KCaAcCl6 in P-31c by r²SCAN+rVV10 => barycentre of the filled part of the Cl 3p band referenced to the valence band edge E<sub>v</sub> -0.88 eV
GeSi<sub>6</sub>C in P3m1, (0001) plane strained biaxially by +1% by r²SCAN => frequency of the lowest Γ-point optical mode (negative values denote imaginary frequencies) 73.66 1/cm
Ni<sub>5</sub>AsTe<sub>2</sub> in I4/mmm, freestanding sheet, 1 monolayer by r²SCAN+D3(BJ) => mean nearest-neighbour (NN) spacing 2.465 Å, separation of the outermost nuclei along the surface normal 6.579 Å, lattice parameter a 3.692 Å
LiBi2Cl7 in P-1 by r²SCAN+rVV10 => energy above hull (E<sub>hull</sub>) 46 meV per atom, crystal binding energy relative to isolated atoms 2.95 eV/atom, density ρ 4.01 g cm⁻³, formation energy with SOC -1.276 eV/atom